Calculated properties

We ran DFT-r2SCAN on Pt5P2 [C2/c] and found that its net magnetic moment is 0.00 μB per formula unit.